Computed values

compound & space group & functional & result \\
\hline
CsCr5S8 & C2/m & r²SCAN & net magnetic moment μ 0.00 μ_B/atom \\
BaPdS2 & Cmcm & r²SCAN+rVV10 & average electron effective mass 0.59 m_0 \\
LaAuMgSb2 & P3m1 & HSE & ΔH_f -0.84 eV per atom \\
C5H6N4O & P21/c & r²SCAN+SOC & spin-orbit-induced spin splitting in the valence band 0.00 meV; valence-band spin-splitting strength α_v 0.00 eV Å; CB spin splitting 0.00 meV; conduction-band spin-splitting coefficient α 0.00 eV Å \\